Q: What does r²SCAN give for Cd₃S₂Te (P3m1)?
A: The unit cell volume is 169.7 Å³ and the number of atoms in the cell is 6.

Q: What does PET-OMat-S (machine-learned potential) give for BaAu2Sn2 (P21/m)?
A: The cell volume is 271.9 Å³, the number of formula units Z is 2 and the volume per atom is 27.19 Å³.